First-principles data

| compound | symmetry | functional | remark | Pockels coefficient (r23) [pm/V] | Pockels coefficient (r13) [pm/V] | Pockels coefficient (r51) [pm/V] | Pockels coefficient (r33) [pm/V] | Pockels coefficient (r31) [pm/V] | Pockels coefficient (r62) [pm/V] |
|---|---|---|---|---|---|---|---|---|---|
| monoclinic BaCa(BO3)F | Cm | r²SCAN | signs depend on the cell's orientation | 2.60 | -1.39 | -1.21 | 0.65 | 0.58 | 0.57 |